CePdSi in P6_3/mmc / PBEsol / unit cell volume (Z = 2) 118.9 Å³ / volume per atom 19.82 Å³
In2Ga3AlAs3P3 in P1 / GFN1-xTB (tight binding) / unit cell volume 281.7 Å³ / number of formula units Z 1
MgZr4C2N3 in P3m1 / r2SCAN / unit cell volume 127.5 Å³ / number of atoms in the cell 10
BaBPO5 in P3_121 / r2SCAN / unit cell volume 308.6 Å³ / number of formula units Z 3
MnFeNi2 in Pmmm / MEAM (force field) / unit cell volume 46.40 Å³ / number of atoms in the cell 4
TaNbZnNi in P4mm / PBEsol / unit cell volume (Z = 1) 58.90 Å³ / volume per atom 14.72 Å³
4H-Si in P6_3/mmc / LDA / unit cell volume (8 atoms) 156.4 Å³ / volume per atom 19.54 Å³
Fr2K4I4BrCl in Cm / r2SCAN / unit cell volume 1100 Å³ / number of formula units Z 2